DFT results

## HfTi2GeO8 in Pm, neutral oxygen vacancy (site 7 of 8), pure-element reservoirs, 24-atom supercell
MACE-MPA-0 (machine-learned potential) results
remark: doubtful
energy of formation: 5.36 eV

## MgIn2Bi in P4/mmm, neutral Bi-on-In antisite, 32-atom cell, from the pure elements
r2SCAN+D4+SOC results
remark: doubtful: it includes the strain energy of another functional's geometry
energy of formation: 0.14 eV

## Pt2S2SeTe in P2/m, neutral tellurium vacancy, pure-element reservoirs, 24-atom supercell
rVV10 results
energy of formation: 1.12 eV

## La3Ir7Cu2 in C2/m, neutral iridium vacancy (7-fold site), pure-element reservoirs, 36-atom supercell
r2SCAN meta-GGA results
energy of formation: 1.68 eV

## ScIn2CrS6 in R3, neutral interstitial lithium atom, pure-element reservoirs, 40-atom supercell
PET-OMat-S (machine-learned potential) results
energy of formation: -1.60 eV

## In2AlN3 in Cmc21, neutral nitrogen vacancy, N-rich
r2SCAN meta-GGA results
energy of formation: 1.95 eV

## Sr3TaTi2O9 in P-3m1, neutral tantalum antisite on the titanium site, pure-element reservoirs, 45-atom supercell
MACE-MPA-0 (machine-learned potential) results
energy of formation: 1.61 eV

## Mg3Rh3In in R-3m, neutral In interstitial, 28-atom cell, from the pure elements
BLYP results
remark: doubtful: it includes the strain energy of another functional's geometry
energy of formation: 0.84 eV

## K2Li2HfSe4 in C2/m, neutral lithium vacancy, pure-element reservoirs, 27-atom supercell
mBEEF results
remark: doubtful: it includes the strain energy of another functional's geometry
energy of formation: 3.19 eV

## In4N3P in Pm, neutral P interstitial, 32-atom cell, from the pure elements
r2SCAN+D3(BJ) results
energy of formation: 2.23 eV

## CaFe3Ti4O12 in Im-3, neutral calcium vacancy, Ca-rich
r2SCAN+U results
energy of formation: 5.85 eV

## La3YIr8 in R3m, neutral iridium vacancy, Wyckoff position 3a at (0, 0, 0.81), Ir-rich limit
r2SCAN meta-GGA results
energy of formation: 1.91 eV

## ScIn6GaN8 in Pm, neutral N interstitial, 32-atom cell, from the pure elements
HSE06 hybrid DFT results
energy of formation: 2.00 eV

## Mn3Co8Si5 in Pm-3m, neutral Co-on-Si antisite (site 1 of 3), 32-atom cell, from the pure elements
PET-OMat-S (machine-learned potential) results
energy of formation: 0.96 eV

## Mg4Rh2Ag3 in P-3m1, neutral Ag-on-Rh antisite, 36-atom cell, from the pure elements
DFT (PBEsol) results
energy of formation: 0.40 eV

## Sr3InCrO6 in R-3c, neutral strontium vacancy, Sr-rich
r2SCAN+U results
energy of formation: 7.25 eV

## La5YAs6 in C2/m, neutral As vacancy (site 2 of 2), 36-atom cell, from the pure elements
DFT-LDA results
remark: doubtful: it includes the strain energy of another functional's geometry
energy of formation: 3.36 eV

## ZrPtSn in F-43m, neutral Zr vacancy, Zr-rich
r2SCAN meta-GGA results
energy of formation: 5.48 eV

## ScIn2Ga3N6 in Cm, neutral In-on-Ga antisite (site 1 of 3), 36-atom cell, from the pure elements
mBEEF results
remark: doubtful: it includes the strain energy of another functional's geometry
energy of formation: 1.20 eV

## A-site-ordered spinel CuInCr4Se8, neutral copper vacancy, Cu-rich
r2SCAN meta-GGA results
energy of formation: 0.76 eV

## IrCo6Ni5 in Cmmm, neutral nickel vacancy (site 3 of 3), pure-element reservoirs, 36-atom supercell
N12 results
remark: doubtful: it includes the strain energy of another functional's geometry
energy of formation: 2.13 eV

## La2Rh7 in R-3m, neutral rhodium vacancy, Wyckoff 6c, x = 0, y = 0, z = 0.11, rhodium-rich
r2SCAN meta-GGA results
energy of formation: 0.83 eV

## EuGa4 in I4/mmm, neutral gallium antisite on the europium site, in the gallium-rich limit, using a cell of 25 atoms
DFT (PBEsol) results
energy of formation: 0.47 eV

## La2RuAgN in P4/mmm, neutral Ag vacancy, Ag-rich
r2SCAN meta-GGA results
energy of formation: 0.63 eV